With r²SCAN, we obtain for LaIrPdGa2 in P4/nmm an electrons per atom (filled shells, Pd 4d) of 9.3, a band centre from the Fermi level (filled shells, Pd 4d) of -3.43 eV, an electrons per atom (filled shells, Ga 4s) of 1.2, a band centre from the Fermi level (filled shells, Ga 4s) of -6.83 eV, an electrons per atom (filled shells, Ga 4p) of 2.0 and a band centre from the Fermi level (filled shells, Ga 4p) of -3.05 eV. Calculations on C8H15NO6 in P21 with r²SCAN+rVV10 yield an electrons per atom (filled shells, C 2p) of 2.5, a band centre from the valence band top (filled shells, C 2p) of -5.54 eV, an electrons per atom (filled shells, H 1s) of 0.6, a band centre from the valence band top (filled shells, H 1s) of -5.51 eV, an electrons per atom (filled shells, O 2p) of 4.6 and a band centre from the valence band top (filled shells, O 2p) of -3.59 eV. Calculations on Rh2PdIn3 in P4/mmm with r²SCAN yield an electrons per atom (filled shells, In 5p) of 2.0 and a band centre from the Fermi level (filled shells, In 5p) of -4.16 eV. With r²SCAN, we obtain for LaGeO3Cl in C2/m an electrons per atom (filled shells, La 5d) of 1.1, a band centre from the valence band top (filled shells, La 5d) of -2.11 eV, an electrons per atom (filled shells, La 4f) of 0.2, a band centre from the valence band top (filled shells, La 4f) of -1.20 eV, an electrons per atom (filled shells, Ge 4s) of 0.6 and a band centre from the valence band top (filled shells, Ge 4s) of -6.77 eV. With r²SCAN, we obtain for Rh5GeB2 in Immm an electrons per atom (filled shells, Rh 4d) of 8.2, a band centre from the Fermi level (filled shells, Rh 4d) of -2.97 eV, an electrons per atom (filled shells, Ge 4s) of 1.5, a band centre from the Fermi level (filled shells, Ge 4s) of -9.14 eV, an electrons per atom (filled shells, Ge 4p) of 2.6 and a band centre from the Fermi level (filled shells, Ge 4p) of -4.07 eV. With r²SCAN, we obtain for YRh2Ga in Fm-3m an electrons per atom (filled shells, Y 4d) of 2.1, a band centre from the Fermi level (filled shells, Y 4d) of -3.25 eV, an electrons per atom (filled shells, Rh 4d) of 8.4, a band centre from the Fermi level (filled shells, Rh 4d) of -2.77 eV, an electrons per atom (filled shells, Ga 4s) of 1.1 and a band centre from the Fermi level (filled shells, Ga 4s) of -7.11 eV. With r²SCAN, we obtain for NbV5Ga2 in Pbam an electrons per atom (filled shells, Ga 4p) of 2.6 and a band centre from the Fermi level (filled shells, Ga 4p) of -2.88 eV. Calculations on YZrPd2 in Amm2 with r²SCAN yield an electrons per atom (filled shells, Y 4d) of 2.0, a band centre from the Fermi level (filled shells, Y 4d) of -2.47 eV, an electrons per atom (filled shells, Zr 4d) of 2.8, a band centre from the Fermi level (filled shells, Zr 4d) of -2.14 eV, an electrons per atom (filled shells, Pd 4d) of 9.2 and a band centre from the Fermi level (filled shells, Pd 4d) of -3.73 eV.